DFT results

Q: What does DFT-PBEsol give for SnO2 in #180?
A: The volume of the unit cell (Z = 3) is 202.6 Å³ and the volume per atom is 22.51 Å³.

Task: estimate the DFT (LDA) result for chalcopyrite MgSiAs2.
Answer: volume of the conventional unit cell 366.7 Å³, number of formula units Z 4 and volume per atom 22.92 Å³

Task: estimate the SCAN result for rhombohedral CsGeCl3.
Answer: conventional cell volume (hexagonal axes) 473.9 Å³ and number of formula units Z 3

Task: estimate the PET-OMat-S (machine-learned potential) result for scheelite-type YCrO4.
Answer: cell volume (Z = 4) 289.8 Å³

Task: estimate the optB88-vdW result for InSb in Cmcm.
Answer: unit-cell volume 728.1 Å³, number of atoms in the cell 24 and volume per atom 30.34 Å³

Q: What does DFT (LDA) give for 3R-TaS2 in R3m?
A: The cell volume V (hexagonal axes, Z = 3) is 163.2 Å³.

Q: What does DFT (r2SCAN) give for HfZrCu2 in #99?
A: The cell volume (4 atoms) is 68.00 Å³.

Q: What does DFT (r2SCAN) give for Ti5Nb4Pt6B18 in #166?
A: The conventional cell volume (hexagonal axes, 99 atoms) is 1016 Å³.

Q: What does DFT (r2SCAN) give for V2WSiGe5 in #1?
A: The unit cell volume is 129.1 Å³ and the number of atoms in the cell is 9.

Q: What does optB86b-vdW give for Ta3Mo5 in #71?
A: The conventional cell volume (Z = 2) is 260.8 Å³.

Task: estimate the PW91 result for Mg2ScNbO6 in #123.
Answer: volume of the unit cell (10 atoms) 129.2 Å³ and volume per atom 12.92 Å³

Task: estimate the PET-OMAD-S (machine-learned potential) result for CsKAgLaCl6 in #216.
Answer: unit-cell volume 1264 Å³ and number of formula units Z 4

Q: What does r2SCAN+rVV10 give for Na2BiCuBr6 in R3?
A: The unit-cell volume (hexagonal axes) is 885.3 Å³, the number of atoms in the cell is 30 and the volume per atom is 29.51 Å³.

Q: What does PET-OMat-S (machine-learned potential) give for face-centered cubic Ag?
A: The unit cell volume is 71.46 Å³ and the number of atoms in the cell is 4.

Task: estimate the DFT (r2SCAN) result for CaPtAl in Pnma.
Answer: conventional cell volume 238.8 Å³, number of atoms in the cell 12 and volume per atom 19.90 Å³

Task: estimate the DFT (r2SCAN) result for NbV2Pt in #40.
Answer: unit cell volume (16 atoms) 241.8 Å³

Q: What does DFT-PBEsol give for Ni2CuSn in #139?
A: The cell volume V is 102.3 Å³ and the number of formula units Z is 2.

Task: estimate the r2SCAN+rVV10 result for C2BiO3 in #12.
Answer: unit cell volume 324.9 Å³ and number of formula units Z 4

Q: What does r2SCAN+U give for Ba2Ac2Mn4O11 in #65?
A: The unit cell volume (Z = 2) is 508.8 Å³.

Task: estimate the r2SCAN+rVV10 result for Ge2Bi5 in #10.
Answer: unit cell volume 2235 Å³ and number of atoms in the cell 70

Task: estimate the DFT (r2SCAN) result for CaMn2Al10 in #69.
Answer: volume of the conventional unit cell 858.0 Å³ and number of formula units Z 4

Task: estimate the DFT-PBEsol result for LaScB2Te6 in #148.
Answer: unit-cell volume (hexagonal axes, Z = 3) 934.7 Å³

Task: estimate the r2SCAN+rVV10 result for Y2Cd3Si2 in #12.
Answer: unit cell volume 296.4 Å³ and number of formula units Z 2

Task: estimate the MACE-MPA-0 (machine-learned potential) result for TaTiW4Re8 in Amm2.
Answer: unit cell volume (Z = 2) 433.1 Å³